Q: What does r2SCAN meta-GGA give for L12 PuAl₃?
A: The conventional cell volume is 75.76 Å³, the number of formula units Z is 1 and the volume per atom is 18.94 Å³.

Q: What does r2SCAN+rVV10 give for Cs4TeI2 [I4/mmm]?
A: The conventional cell volume is 731.9 Å³ and the number of atoms in the cell is 14.

Q: What does r2SCAN meta-GGA give for monoclinic Zr₂Ti₃RuN₆ [C2/m, monoclinic]?
A: The conventional cell volume (Z = 2) is 251.3 Å³.

Task: estimate the r2SCANh result for monoclinic Ga₄GeTe₄ [Cc, monoclinic].
Answer: conventional cell volume 1056 Å³ and number of atoms in the cell 36

Q: What does DFT (PBEsol) give for PbCoS2 [P4/nmm]?
A: The conventional cell volume is 147.8 Å³ and the number of formula units Z is 2.

Q: What does SevenNet-l3i5 (machine-learned potential) give for monoclinic Sc₆N₅ [C2/m, monoclinic]?
A: The conventional cell volume is 282.1 Å³ and the number of atoms in the cell is 22.

Q: What does vdW-DF-cx give for ilmenite-type LiTaO₃?
A: The conventional cell volume (hexagonal axes) is 335.0 Å³ and the number of formula units Z is 6.

Task: estimate the DFT-LDA result for monoclinic Cd₂Si₂P₃Bi [C2, monoclinic].
Answer: conventional cell volume (16 atoms) 366.8 Å³

Q: What does DFT (PBE) give for dolomite CaMgC2O6 [R-3]?
A: The conventional cell volume (hexagonal axes) is 331.9 Å³ and the number of formula units Z is 3.

Q: What does AM05 give for cubic SrAlO₃ [Pm-3m, cubic]?
A: The conventional cell volume (5 atoms) is 54.79 Å³.

Task: estimate the PET-OMat-S (machine-learned potential) result for Sr2FeO2F2 [I4/mmm].
Answer: conventional cell volume 215.0 Å³ and number of atoms in the cell 14

Q: What does r2SCAN+U give for monoclinic Lu₃HfV₄O₁₂ [P2₁/m, monoclinic]?
A: The conventional cell volume (40 atoms) is 436.8 Å³.

Q: What does r2SCAN meta-GGA give for orthorhombic LuInGa₂O₆ [Pbca, orthorhombic]?
A: The conventional cell volume (80 atoms) is 1039 Å³.

Q: What does HSE06+D3 give for monoclinic ZrS₂Br₂ [C2/m, monoclinic]?
A: The conventional cell volume (20 atoms) is 544.4 Å³ and the volume per atom is 27.22 Å³.

Task: estimate the PBE+D3(BJ) result for orthorhombic SbB₇N₈ [Imm2, orthorhombic].
Answer: conventional cell volume 323.3 Å³, number of formula units Z 2 and volume per atom 10.10 Å³

Task: estimate the PET-OMat-S+D3(BJ) (machine-learned potential) result for SiF4 [I-43m].
Answer: conventional cell volume (10 atoms) 158.7 Å³